DFT results

At the PET-OMat-S (machine-learned potential) level, RuIrNiCu [Pmm2, #25] shows a cell volume (Z = 1) of 51.63 Å³ and a volume per atom of 12.91 Å³.

At the PET-OMAD-S (machine-learned potential) level, Rh₃Ru₅ [I4̄m2, #119] shows a unit cell volume (16 atoms) of 214.2 Å³.

According to GFN1-xTB (tight binding), In3P2As [P3m1] has a unit-cell volume of 162.2 Å³ and a number of formula units Z of 1.

At the r²SCAN level, Ni₄CuIn [F4̄3m, #216] shows a conventional cell volume (Z = 4) of 295.7 Å³.

According to GGA-PBEsol, pyrochlore Lu₂Ge₂O₇ [Fd3̄m, #227] has a cell volume V of 946.1 Å³ and a number of formula units Z of 8.

According to GGA-PBEsol, HfZrTaNbSn2 [C2] has a conventional cell volume of 246.0 Å³ and a number of atoms in the cell of 12.

At the MACE-MPA-0 (machine-learned potential) level, Ga₃B₄P₇ [I4̄m2, #119] shows a volume of the unit cell of 417.1 Å³ and a number of formula units Z of 2.

At the r2SCAN+rVV10 level, BiP₂O₆ [Ccce, #68] shows a conventional cell volume of 1120 Å³ and a number of atoms in the cell of 72.